DFT results

Task: estimate the DFT (r2SCAN) result for Er2 Hf1 S5 (space group Pnma).
Answer: hole mass (along c) 0.56 m_e, hole mass (along b) 0.83 m_e and hole mass (along a) 0.96 m_e

Task: estimate the DFT (r2SCAN) result for KGdP2O7·2H2O (space group P2_1/c).
Answer: hole mass (along c) 21 m_e and hole mass (along b) 30 m_e